Calculated properties

Within HSE06 + spin-orbit coupling, As₄Se₇Sn (space group P3̄m1, no. 164) is found to have an undoped electrical conductivity over relaxation time at 300 K of 0.00096 ×10¹⁸ per Ω m s, an undoped electrical conductivity over relaxation time at 600 K of 0.11 ×10¹⁸ per Ω m s and an undoped electrical conductivity over relaxation time at 900 K of 0.60 ×10¹⁸ per Ω m s.

Eu2Au4AgSn3 (space group P-4m2) was studied in HSE06, where its formation energy from the elements equals -0.5 eV/atom.

Within r²SCAN+U, the (111) surface of Mo₂O₄Zn (space group Fd3̄m, no. 227) (outermost layer a half-occupied layer of Mo, subsurface Zn) is found to have a height of occupied surface states above the valence-band maximum (VBM) of 0.17 eV, a bulk CBM minus lowest unoccupied surface-state energy of 1.58 eV and a direction-averaged surface stress (tensile positive) of -0.9 N/m.

A Si vacancy (V_{Si}) in garnet-type Ca₃In₂O₁₂Si₃ was studied in r²SCAN with HSE06 band edges (remark: further charges may be stable), where its zero-phonon line energy E_ZPL for capture of a hole by the defect with charge -1 equals 3.01 eV, its lattice relaxation energy for hole capture by the -1 charge state equals 1.77 eV, its average vibrational quantum for hole capture by a center of charge -1 equals 36 meV, its lower limit on the Huang–Rhys factor for hole capture by a center of charge -1 equals 49.2, its classical activation barrier to radiationless hole capture at a centre of charge -1 equals 0.22 eV and its photoluminescence peak energy for radiative recombination of a valence-band hole with the defect in charge state -1 equals 1.24 eV.

ordered Sn₀.₂₅Si₀.₇₅ (space group P3̄m1, no. 164) (at 1.5 GPa) was studied in HSE06, where its calculated lowest direct bandgap equals 0.672 eV.

Ca₂IrO₄ (space group I4₁/acd, no. 142) was studied in r2SCAN, where its Ir magnetic moment equals 0.47 Bohr magnetons.

Within PBEsol, CGe₆Sn (space group P3m1, no. 156) is found to have a DOS near EF (about ±0.2 eV) of 0.245 states/eV per atom.

Ac₂Ba₂S₅ (space group Cmce, no. 64) was studied in r²SCAN+rVV10, where its electron DOS mass mde equals 1.1 mₑ, its CB effective density of states at 300 K equals 3.1e+19 per cm³, its energy difference between the first and second conduction bands equals 0.61 eV, its hole effective mass equals 1.2 mₑ, its hole DOS mass mdh equals 2.2 mₑ and its hole effective density of states (Nv) at 300 K equals 8.3e+19 per cm³.

Ga₅InSb₆ (space group R3, no. 146) (-1% biaxial strain in the (0001) plane) was studied in evGW@r²SCAN, where its calculated bandgap equals 0.7 eV.

Within PET-OMat-S (machine-learned potential), Fe₃Ga₂ (space group R3̄m, no. 166) (remark: without LO-TO splitting) is found to have a highest phonon wavenumber at q = 0 (without LO–TO splitting) of 252 cm^-1.

A freestanding sheet of Bi₂SSe₂ (space group R3m, no. 160) (3 layers) was studied in rVV10, where its energy of cleavage equals 0.4 J/m2.

Within r²SCAN with HSE06 band edges, a F-on-O substitution (F_{O}) in wolframite-type zinc tungstate (site 4g at 0.28 0.39 0.06) (remark: further charges may be stable) is found to have a zero-phonon line energy E_ZPL for capture of a hole by the defect with charge 0 of 3.68 eV, a lattice relaxation energy for hole capture by the 0 charge state of 0.81 eV, an average vibrational quantum for hole capture by a center of charge 0 of 78 meV, a lower limit on the Huang–Rhys factor for hole capture by a center of charge 0 of 10.3, a classical activation barrier to radiationless hole capture at a centre of charge 0 of 2.54 eV and a photoluminescence peak energy for radiative recombination of a valence-band hole with the defect in charge state 0 of 2.87 eV.

Within r2SCAN, CsRbSe (space group P4₂/mmc, no. 131) is found to have a frequency of the lowest Γ-point optical mode (negative values denote imaginary frequencies) of 41.75 cm^-1.

Within r²SCAN+rVV10 with HSE06 band edges, a film of cuprite Cu₂O (110) on monoclinic As₂Se₃ (010) is found to have a valence band offset of Cu₂O with respect to As₂Se₃ of 0.68 eV and a conduction band offset of Cu₂O with respect to As₂Se₃ of 0.66 eV.

Within r²SCAN+U, Mn5OF11 (space group P1) is found to have an electron DOS mass mde of 2.9 mₑ, a CB effective density of states at 300 K of 1.2e+20 per cm³, an energy of the next same-spin conduction band above the lowest conduction band of 0.40 eV, a ΔE from CBM to opposite-spin CBM of 2.28 eV, a hole effective mass of 2.2 mₑ and a hole DOS mass mdh of 2.0 mₑ.

Within r2SCAN, CaAuZn2Al (space group Imm2) is found to have a Ca 3d partial density of states at the Fermi level per eV per Ca atom of 0.53, an Au 5d partial density of states at the Fermi level per eV per Au atom of 0.090, a Zn 3d partial density of states at the Fermi level per eV per Zn atom of 0.011 and an Al 3p partial density of states at the Fermi level per eV per Al atom of 0.69.